Computed values

1. Rb2Bi2(SeO3)3F2 in Cm: r²SCAN electron effective mass at 14° from the normal to the bc plane 0.45 m₀, me*[010] 0.54 m₀, electron effective mass along a direction 14° from [001] 1.1 m₀
2. Cr2PaNpO8 in C2: r2SCAN+U electron effective mass along a direction 13° from [001] 16 m₀
3. WMoTe2Se2 in P-6m2: r2SCAN+rVV10 conduction-band effective mass parallel to the ab plane 0.32 m₀
4. Ca2PbHfO6 in P21/c: r²SCAN me*[010] 0.54 m₀, electron effective mass at 14° from c* 0.55 m₀, effective mass of electrons at an angle of 14° to the crystallographic a axis 0.76 m₀
5. Ba7Sr5W4N16 in P21: r²SCAN conduction-band effective mass along a 0.70 m₀, me*[010] 0.98 m₀, electron effective mass along c 17 m₀
6. FrCoTiOF5 in Imma: r2SCAN+U conduction-band effective mass along a 0.68 m₀, electron effective mass along c 44 m₀
7. Pr2MoTe4O14 in P-1: r²SCAN electron effective mass at 7° from the normal to the bc plane 1.2 m₀, me* (18° from [01−1]) 2.0 m₀, me* (18° from [011]) 6.2 m₀
8. BaMoO4Cl in C2/m: r2SCAN+rVV10 electron effective mass along a direction 3° from [001] 6.2 m₀, me*[010] 34 m₀
9. Ba2Co(OH)6 in P21/c: r2SCAN+U me*[010] 23 m₀
10. C16H12 in P21/c: r2SCAN+rVV10 me*[010] 2.9 m₀, electron effective mass at 3° from c* 4.2 m₀, effective mass of electrons at an angle of 3° to the crystallographic a axis 12 m₀
11. C15H16N2O4 in P-1: r2SCAN+rVV10 effective mass of electrons at an angle of 3° to the crystallographic a axis 1.6 m₀, electron effective mass at 10° from c* 7.0 m₀
12. calcium diselenite in Pbca: r²SCAN me*[010] 1.6 m₀, electron effective mass along c 1.8 m₀, conduction-band effective mass along a 2.0 m₀
13. BaAg2GeSe4 in I222: r2SCAN+rVV10 electron effective mass along c 0.37 m₀, conduction-band effective mass along a 0.45 m₀, me*[010] 0.53 m₀
14. Li3Sc2PuS6 in C2/m: r²SCAN me*[010] 4.2 m₀, electron effective mass perpendicular to the bc plane 33 m₀
15. RbNa2Ag3Sb2 in R-3m: r2SCAN+rVV10 conduction-band effective mass parallel to the ab plane 0.17 m₀, electron effective mass along c 2.9 m₀
16. Li2S·5H2O in Cmcm: r2SCAN+rVV10 conduction-band effective mass along a 0.41 m₀, electron effective mass along c 0.45 m₀, me*[010] 0.58 m₀
17. PdC6N4H8Cl2 in P-1: r2SCAN+rVV10 me* (20° from [101]) 4.6 m₀, me* (17° from [11−1]) 10 m₀, me* (23° from [1−10]) 24 m₀
18. TlHCl4 in C2/c: r2SCAN+rVV10 me* (4° from [101]) 0.55 m₀, me* (3° from [10−1]) 1.2 m₀, me*[010] 1.5 m₀
19. Cs5SbS4F2 in Amm2: r2SCAN+rVV10 conduction-band effective mass along a 0.68 m₀, electron effective mass along c 1.2 m₀, me*[010] 1.7 m₀
20. Ag2CdGeS4 in I-42m: r²SCAN conduction-band effective mass parallel to the ab plane 0.17 m₀, electron effective mass along c 0.20 m₀
21. Na2LiCrF6 in P21/c: r2SCAN+U me*[010] 9.4 m₀, electron effective mass along a direction 9° from [001] 16 m₀, electron effective mass at 9° from the normal to the bc plane 20 m₀
22. Rb3SeF7 in P4/mbm: r²SCAN conduction-band effective mass parallel to the ab plane 12 m₀, electron effective mass along c 1.6 m₀
23. Sr4SbAsBr2 in P2/m: r2SCAN+rVV10 me*[010] 0.34 m₀, me* (3° from [101]) 0.43 m₀, me* along [10−1] 0.57 m₀
24. Ca2InGaO5 in Cmc21: r²SCAN conduction-band effective mass along a 0.32 m₀, electron effective mass along c 0.36 m₀, me*[010] 0.38 m₀